Simulation summary

| Formula | Symmetry | System | Theory | Result |
|---|---|---|---|---|
| orthorhombic O5SiV2 | Fddd, no. 70 | (011)-oriented surface, terminated by a half layer of V over O | r2SCAN+U | out-of-plane displacement of outer vanadium atoms (positive away from the slab centre) -0.62 Å |
| Ba2RhPdIn6 | Immm | (010) surface, ending in 2 In over Ba2RhPdIn2 | r2SCAN | out-of-plane displacement of outer indium atoms (positive away from the slab centre) -0.10 Å |